DFT results

According to r²SCAN, Sr$_{2}$CaNpN$_{4}$ (space group No. 42) has a hull distance of 36 meV per atom, an atomisation energy per atom of 4.88 eV/atom, a mass density of 6.44 g cm⁻³ and a SOC-corrected formation energy of -1.245 eV/atom.
At the r2SCAN+U level, BaCu$_{2}$(PO$_{4}$)$_{2}$·H$_{2}$O (space group No. 19) shows a hull distance of 0.0 meV per atom and a mass density of 4.27 g cm⁻³.
According to r²SCAN, Li$_{2}$AcNpF$_{8}$ (space group No. 82) has a hull distance of 66 meV per atom, an atomisation energy per atom of 5.43 eV/atom, a mass density of 6.20 g cm⁻³ and a SOC-corrected formation energy of -3.899 eV/atom.
According to r²SCAN, Ra$_{2}$Si$_{5}$N$_{8}$ (space group No. 31) has a hull distance of 13 meV per atom, an atomisation energy per atom of 5.60 eV/atom, a mass density of 6.04 g cm⁻³ and a SOC-corrected formation energy of -1.294 eV/atom.